Computed values

1. triclinic Ca2ZrTiSi2O10 (space group P-1), hydrogen interstitial defect: HSE06 (remark: further charges may be stable) ε(0/+1) − E_v 3.94 eV, donor ionization energy (0/+1) 1.07 eV
2. HfZrO4 (space group Pc), lanthanum on the zirconium site, ordered alloy: HSE06 acceptor ionization energy (−1/0) 0.74 eV, E_c − ε(−1/0) 4.85 eV
3. pyrite-type PtAs2, silicon on the arsenic site: DD-RSH-CAM acceptor ionization energy (−1/0) 0.00 eV, E_c − ε(−1/0) 0.37 eV
4. Hg2BeTe3 (space group Cmc21), La on Hg's site: r²SCAN+rVV10 with HSE06 band edges (remark: further charges may be stable) ε(−1/+1) − E_v 1.05 eV, E_c − ε(−1/+1) 0.17 eV
5. monoclinic Cd2(SO4)(OH)2 (space group C2/c), oxygen vacancy, 8f lattice site located at 0.18, 0.13, 0.8: HSE06 (remark: further charges may be stable) ε(0/+2) − E_v 2.29 eV, E_c − ε(0/+2) 2.29 eV
6. rhombohedral Y6WO12 (space group R-3), niobium on the tungsten site: HSE06 (remark: further charges may be stable) ε(−1/+1) − E_v 0.73 eV, E_c − ε(−1/+1) 3.80 eV
7. orthorhombic CuScSb2S5 (space group Cmc2_1), magnesium on the scandium site: r²SCAN+rVV10 with HSE06 band edges (remark: further charges may be stable) acceptor ionization energy (−1/0) 0.06 eV, E_c − ε(−1/0) 1.51 eV
8. tetragonal CdZnSe2 (space group I-42d), cadmium vacancy: HSE06 (remark: further charges may be stable) ε(0/+2) − E_v 0.46 eV, E_c − ε(0/+2) 1.44 eV, ε(−2/0) − E_v 0.73 eV, E_c − ε(−2/0) 1.17 eV
9. PX-phase PbTiO3, interstitial titanium: DD-RSH-CAM ε(+2/+3) − E_v 2.57 eV, E_c − ε(+2/+3) 1.77 eV, ε(+1/+2) − E_v 3.34 eV, E_c − ε(+1/+2) 1.00 eV
10. w-AlN, oxygen on the nitrogen site adjacent to a nitrogen vacancy: HSE06 ε(+1/+2) − E_v 3.48 eV, E_c − ε(+1/+2) 2.11 eV, ε(0/+1) − E_v 3.91 eV, donor ionization energy (0/+1) 1.69 eV, acceptor ionization energy (−1/0) 4.69 eV, E_c − ε(−1/0) 0.91 eV
11. ferroelectric orthorhombic HfO2, aluminum on the hafnium site adjacent to tantalum on the hafnium site: r2SCAN ε(+1/+2) − E_v -0.21 eV, ε(0/+1) − E_v 0.22 eV, acceptor ionization energy (−1/0) 4.27 eV, ε(−2/−1) − E_v 4.49 eV
12. defect chalcopyrite HgAl2Se4, hydrogen interstitial defect: r²SCAN with HSE06 band edges ε(−1/+1) − E_v 1.98 eV, E_c − ε(−1/+1) 0.43 eV
13. orthorhombic MgZnSe2 (space group Pna2_1), zinc-on-selenium antisite, Wyckoff position 4a (0.07, 0.62, 0.37): DD-RSH-CAM (remark: further charges may be stable) ε(+1/+2) − E_v 2.18 eV, E_c − ε(+1/+2) 1.74 eV, ε(0/+1) − E_v 2.60 eV, donor ionization energy (0/+1) 1.31 eV, acceptor ionization energy (−1/0) 3.20 eV, E_c − ε(−1/0) 0.71 eV
14. tetragonal LaPS4 (space group I4_1/acd), hafnium on the lanthanum site, Wyckoff position 8a (0, 0.25, 0.38): r²SCAN+rVV10 with HSE06 band edges (remark: further charges may be stable) ε(−1/+1) − E_v 2.55 eV, E_c − ε(−1/+1) 0.99 eV
15. Mg2Zn3SeS4 (space group I-4m2), Li on Mg's site: r²SCAN with HSE06 band edges (remark: further charges may be stable) acceptor ionization energy (−1/0) 1.02 eV, E_c − ε(−1/0) 2.51 eV
16. scheelite-type BaWO4, nitrogen on the oxygen site: r²SCAN with HSE06 band edges ε(+2/+3) − E_v 0.84 eV, E_c − ε(+2/+3) 5.47 eV, acceptor ionization energy (−1/0) 2.70 eV, E_c − ε(−1/0) 3.62 eV
17. BaMg2Bi2 (space group P-3m1), K on Ba's site: r²SCAN+rVV10 with HSE06 band edges acceptor ionization energy (−1/0) 0.02 eV, E_c − ε(−1/0) 1.10 eV
18. rutile MgF2, hydrogen interstitial defect: r²SCAN with HSE06 band edges (remark: further charges may be stable) ε(−1/+1) − E_v 6.67 eV, E_c − ε(−1/+1) 2.81 eV
19. tetragonal CdZnSi2P4 (space group I-4), indium on the cadmium site: r²SCAN with HSE06 band edges ε(0/+1) − E_v 2.09 eV, donor ionization energy (0/+1) 0.04 eV
20. rock-salt PbSe (space group Fm-3m), Br on Se's site: HSE06 (remark: further charges may be stable) ε(0/+1) − E_v 0.72 eV, donor ionization energy (0/+1) 0.00 eV
21. 4H-SiC (space group P6_3mc), titanium interstitial defect: DD-RSH-CAM ε(0/+1) − E_v 3.05 eV, donor ionization energy (0/+1) 0.31 eV
22. orthorhombic BaTeS3 (space group Pnma), antimony on the tellurium site: r²SCAN+rVV10 with HSE06 band edges acceptor ionization energy (−1/0) 1.00 eV, E_c − ε(−1/0) 1.68 eV
23. orthorhombic Mg2HgS3 (space group Fdd2), sulfur-on-mercury antisite: HSE06 (remark: further charges may be stable) ε(+1/+2) − E_v 0.28 eV, E_c − ε(+1/+2) 2.46 eV, ε(0/+1) − E_v 0.98 eV, donor ionization energy (0/+1) 1.77 eV, ε(−2/0) − E_v 2.02 eV, E_c − ε(−2/0) 0.73 eV
24. triclinic Pr5Si2O8(SeO3)3F (space group P-1), silicon vacancy, 2i Wyckoff site with reduced coordinates (0.12, 0.72, 0.38): HSE06 (remark: further charges may be stable; 4f levels left out) ε(+2/+3) − E_v 1.55 eV, E_c − ε(+2/+3) 4.03 eV, ε(0/+2) − E_v 2.08 eV, E_c − ε(0/+2) 3.50 eV, ε(−2/0) − E_v 2.24 eV, E_c − ε(−2/0) 3.34 eV
25. tetragonal HfSiO4 (space group I4_1/amd), aluminum on the silicon site adjacent to an oxygen vacancy: PBE0 ε(+1/+2) − E_v 0.92 eV, ε(0/+1) − E_v 4.32 eV, acceptor ionization energy (−1/0) 4.54 eV, ε(−2/−1) − E_v 7.28 eV, ε(−3/−2) − E_v 7.36 eV
26. tetragonal BaLa2ZnO5 (space group I4/mcm), europium on the lanthanum site: HSE06 acceptor ionization energy (−1/0) 2.93 eV, E_c − ε(−1/0) 1.72 eV
27. BiMg2O2(PO4) (space group Pnma), Bi on Mg's site, site 4c at 0.41 0.25 0.8: DD-RSH-CAM (remark: further charges may be stable) ε(−1/+1) − E_v 5.16 eV, E_c − ε(−1/+1) 1.40 eV, ε(−3/−1) − E_v 6.25 eV, E_c − ε(−3/−1) 0.31 eV
28. Zn3WN4 (space group Pmn21), C on N's site, site 4b at 0.24 0.67 0.62: r²SCAN with HSE06 band edges (remark: further charges may be stable) acceptor ionization energy (−1/0) 1.06 eV, E_c − ε(−1/0) 2.78 eV
29. BiPO4 (space group P21/m), Fe on Bi's site: r²SCAN with HSE06 band edges acceptor ionization energy (−1/0) 2.73 eV, E_c − ε(−1/0) 2.56 eV, ε(−2/−1) − E_v 4.86 eV, E_c − ε(−2/−1) 0.42 eV
30. Ba2CaBi2 (space group Cmc21), interstitial Ca: HSE06 (remark: further charges may be stable) ε(+1/+2) − E_v 1.28 eV, E_c − ε(+1/+2) 0.09 eV, ε(0/+1) − E_v 1.34 eV, donor ionization energy (0/+1) 0.02 eV
31. orthorhombic Mg2InSbN4 (space group Pmn2_1), carbon on the nitrogen site, Wyckoff position 2a (0, 0.35, 0.1): DD-RSH-CAM ε(+2/+3) − E_v 1.40 eV, E_c − ε(+2/+3) 1.29 eV, acceptor ionization energy (−1/0) 2.21 eV, E_c − ε(−1/0) 0.48 eV
32. rhombohedral Ag2Ta4O11 (space group R-3c), chlorine on the oxygen site, 36f lattice site located at 0.03, 0.28, 0.53: HSE06 (remark: further charges may be stable) ε(0/+1) − E_v 4.07 eV, donor ionization energy (0/+1) 0.06 eV